First-principles data

## NiTi [P21/m], -1% uniaxial strain along [100]
PBEsol results
maximum first-shell Ni–neighbour separation r_max: 2.855 angstrom
⟨ε⊥⟩: 0.320 %

## tetragonal MoMgO₄ [I4₁/amd, #141]
r2SCAN shifted to the HSE06 gap results
photon energy hν at the 1 per micron onset of direct absorption: 5.38 eV
computed onset–gap separation (E_onset − E_gap): 0.19 eV
photon energy hν at the 10 per micron onset of direct absorption: 5.59 eV
direct absorption coefficient at 589 nm: 0.00 per μm
ideal PCE at 0.5 μm absorber thickness (direct transitions only): 0.0 %